Computed values

[r²SCAN] BaMgInGa2 (space group F222): unit cell volume = 1523 Å³, number of formula units Z = 12
[r²SCAN] ThOsSi (space group P4/nmm): cell volume (6 atoms) = 124.7 Å³
[CHGNet 0.3.0 (machine-learned potential)] Pb3SeTe2 (space group P-3m1, No. 164): conventional cell volume (Z = 1) = 202.0 Å³
[mBEEF] HfTiAgCu (space group P4mm): cell volume = 66.00 Å³, number of atoms in the cell = 4, volume per atom = 16.50 Å³
[PET-OMat-S (machine-learned potential)] MgRuZn (space group Amm2): unit cell volume = 181.2 Å³, number of atoms in the cell = 12, volume per atom = 15.10 Å³
[r2SCAN+rVV10] lithium thallium scandium chloride (Li2TlScCl6) (space group R-3, No. 148): conventional cell volume (hexagonal axes, 30 atoms) = 780.0 Å³
[DFT-LDA] calcium titanium nitride (CaTiN2) (space group R-3m, No. 166): cell volume V (hexagonal axes, Z = 3) = 131.9 Å³
[r²SCAN] tantalum molybdenum boride (TaMoB2) (space group Amm2, No. 38): unit-cell volume = 86.00 Å³, number of formula units Z = 2
[r2SCAN+rVV10] Lu2CBr2 (space group P-3m1, No. 164): volume of the unit cell (Z = 1) = 109.9 Å³
[r²SCAN] Rb2HoYO4 (space group P-3m1): unit cell volume = 135.3 Å³, number of atoms in the cell = 8, volume per atom = 16.91 Å³
[r²SCAN] copper ruthenium sulfide (Cu3RuS4) (space group I-42m, No. 121): unit-cell volume (Z = 2) = 281.4 Å³, volume per atom = 17.59 Å³
[r2SCAN+rVV10] CuPt-ordered In0.5Ga0.5P: cell volume V (hexagonal axes) = 273.0 Å³, number of atoms in the cell = 12
[r²SCAN] B2 AlRu (space group Pm-3m, No. 221): unit cell volume = 26.53 Å³, number of atoms in the cell = 2
[r²SCAN] AgSi2Bi3 (space group Cc): unit cell volume (Z = 4) = 762.3 Å³, volume per atom = 31.76 Å³
[r²SCAN] manganese iron selenide (MnFeSe2) (space group I-42d, No. 122): unit-cell volume (16 atoms) = 377.9 Å³, volume per atom = 23.62 Å³
[GGA-PBEsol] Ti3Ag4 (space group I4/mmm): volume of the conventional unit cell (14 atoms) = 230.0 Å³
[HSE] ordered PbSe0.5Te0.5 (space group C2/m, No. 12): conventional cell volume = 510.2 Å³, number of atoms in the cell = 16, volume per atom = 31.89 Å³
[GGA-PBEsol] titanium sulfide (TiS2) (space group P42/mnm, No. 136): unit cell volume = 113.5 Å³, number of atoms in the cell = 6
[r2SCAN+rVV10] RbSbH2Cl8 (space group P-1): cell volume (Z = 1) = 320.4 Å³, volume per atom = 26.70 Å³
[GGA-PBEsol] SrNi2P2 (space group I4/mmm): unit-cell volume = 150.0 Å³, number of atoms in the cell = 10, volume per atom = 15.00 Å³
[GGA-PBEsol] SnSiS2Se2 (space group C2, No. 5): unit cell volume = 316.7 Å³, number of atoms in the cell = 12
[r²SCAN] CoIr3Sb4Te4 (space group R3): volume of the conventional unit cell (hexagonal axes) = 787.8 Å³, number of atoms in the cell = 36
[GGA-PBEsol] cadmium platinum phosphide (CdPt5P) (space group P4/mmm, No. 123): cell volume V (7 atoms) = 108.1 Å³
[GGA-PBE] thallium indium phosphide (TlInP2) (space group R3m, No. 160): cell volume V (hexagonal axes, 12 atoms) = 329.8 Å³